{"compound": "tausonite (TiSrO3)", "method": "rigid-ion Morse (force field)", "unit cell volume (5 atoms) [Å³]": 60.36, "volume per atom [Å³]": 12.07}
{"compound": "MnGeO3", "space_group": "Pbca", "method": "r2SCAN+rVV10", "unit cell volume [Å³]": 963.2, "number of atoms in the cell": 80, "volume per atom [Å³]": 12.04}
{"compound": "Y2Si4N7", "space_group": "Cm", "method": "r2SCAN", "unit cell volume [Å³]": 1908, "number of atoms in the cell": 156}
{"compound": "Sc2ZrAs2", "space_group": "P4/mbm", "method": "r2SCAN", "conventional cell volume [Å³]": 196.8, "number of formula units Z": 2}
{"compound": "Ti2Mn2F15", "space_group": "P21", "method": "r2SCAN+U+rVV10", "conventional cell volume (38 atoms) [Å³]": 564.7}
{"compound": "chalcopyrite InAgS2", "space_group": "I-42d", "method": "r2SCAN+rVV10", "volume of the unit cell [Å³]": 387.8, "number of atoms in the cell": 16, "volume per atom [Å³]": 24.24}
{"compound": "TaCN3", "space_group": "Cmc21", "method": "r2SCAN+rVV10", "cell volume V [Å³]": 212.8, "number of atoms in the cell": 20}
{"compound": "Zn2LaMg2", "space_group": "I4/mmm", "method": "PBEsol", "unit-cell volume [Å³]": 223.2, "number of atoms in the cell": 10}
{"compound": "B-V2O5", "space_group": "C2/c", "method": "r2SCAN", "volume of the conventional unit cell (28 atoms) [Å³]": 285.6}
{"compound": "Mn4BaAs2Te2", "space_group": "I4/mmm", "method": "r2SCAN+rVV10", "unit cell volume [Å³]": 455.0, "number of formula units Z": 2}
{"compound": "Ta7Nb", "space_group": "P4/mmm", "method": "MACE-MPA-0 (machine-learned potential)", "unit-cell volume [Å³]": 146.3, "number of formula units Z": 1}
{"compound": "Ru2B3", "space_group": "P63/mmc", "method": "PET-OMat-S (machine-learned potential)", "unit cell volume [Å³]": 94.55, "number of atoms in the cell": 10, "volume per atom [Å³]": 9.455}
{"compound": "Cr2Ba3S6", "space_group": "R-3m", "method": "r2SCAN", "volume of the unit cell (hexagonal axes, Z = 3) [Å³]": 843.8}
{"compound": "PbClI", "space_group": "Pnma", "method": "r2SCAN+rVV10", "conventional cell volume (12 atoms) [Å³]": 360.8, "volume per atom [Å³]": 30.07}
{"compound": "KCu4Sb2", "space_group": "R-3m", "method": "r2SCAN", "unit cell volume (hexagonal axes, Z = 3) [Å³]": 433.4}
{"compound": "AlInN2", "space_group": "Pna21", "method": "PBEsol", "volume of the unit cell (16 atoms) [Å³]": 203.4}